## stannite Cu2CdSiTe4
MACE-MPA-0+D3(BJ) (machine-learned potential) results
volume of the unit cell (16 atoms): 443.5 Å³

## monoclinic NH4PBr4 in P21
r²SCAN+D4 results
cell volume V (20 atoms): 448.6 Å³
volume per atom: 22.43 Å³

## cubic Rb2ZrBr6 in Fm-3m
PBEsol results
cell volume V (36 atoms): 1195 Å³

## monoclinic ZnSbSe2I in C2/m
SevenNet-0 (machine-learned potential) results
remark: doubtful: it relaxed to a cell whose proportions differ from the given one's by over 8%
unit cell volume: 587.3 Å³
number of atoms in the cell: 20

## monoclinic PdTeI2 in P21/m
rev-vdW-DF2 results
remark: doubtful: this method may have relaxed the cell to another structure than the given one
unit cell volume: 245.2 Å³
number of atoms in the cell: 8
volume per atom: 30.65 Å³

## cubic Re7Fe in Fm-3m
PBEsol results
cell volume (32 atoms): 451.9 Å³
volume per atom: 14.12 Å³

## BaAg2ZnAl in Imm2
r2SCAN results
cell volume: 235.1 Å³
number of atoms in the cell: 10
volume per atom: 23.51 Å³

## Cu2Cr3GeS8 in R-3m
r2SCAN results
cell volume V (hexagonal axes, 42 atoms): 724.9 Å³

## tetragonal NbPtAl2 in P4/mmm
r2SCAN results
unit cell volume (4 atoms): 62.00 Å³

## orthorhombic ScHf6Pt7Ge7 in Imm2
r2SCAN results
volume of the unit cell: 811.0 Å³
number of atoms in the cell: 42

## Ba2Mg4P2SbAs in I4mm
SevenNet-l3i5 (machine-learned potential) results
conventional cell volume: 619.7 Å³
number of atoms in the cell: 20

## cubic Ra2MnNpO6 in Fm-3m
r²SCAN+U results
unit cell volume (Z = 4): 620.4 Å³

## rhombohedral CuZn2Al3O8 in R-3m
r2SCAN results
volume of the unit cell (hexagonal axes, 42 atoms): 402.4 Å³

## CsMnTe2 in I-4m2
r2SCAN results
conventional cell volume: 303.9 Å³
number of atoms in the cell: 8
volume per atom: 37.99 Å³

## rhombohedral Ga4Al2N3P3 in R3
r2SCAN results
unit-cell volume (hexagonal axes): 549.6 Å³
number of formula units Z: 3
volume per atom: 15.27 Å³

## hexagonal Sc2CuAl3 in P63/mmc
r2SCAN results
conventional cell volume: 204.2 Å³
number of atoms in the cell: 12
volume per atom: 17.02 Å³

## monoclinic Ca2LaNi4In2 in C2/m
r2SCAN results
conventional cell volume (Z = 2): 368.5 Å³

## orthorhombic NbZrV2Si4 in Pmm2
PBEsol results
cell volume: 118.7 Å³
number of atoms in the cell: 8

## monoclinic Pt4CuGa in C2/m
PBEsol results
conventional cell volume: 170.0 Å³
number of formula units Z: 2

## cubic ordered Mg1.75Zn0.25Sn in P-43m
PBEsol results
volume of the unit cell (12 atoms): 300.0 Å³

## monoclinic TaNb2Mo4W4 in C2/m
MACE-MPA-0 (machine-learned potential) results
unit-cell volume (Z = 2): 362.0 Å³
volume per atom: 16.45 Å³

## rhombohedral In5N2PAs2 in R3m
HSEsol results
unit cell volume (hexagonal axes, Z = 3): 649.0 Å³

## tetragonal Ir3Si in I4/mcm
r2SCAN results
cell volume V (Z = 4): 219.4 Å³

## orthorhombic ordered Si0.5Sn0.5 in Pmna
r2SCAN results
cell volume (8 atoms): 212.7 Å³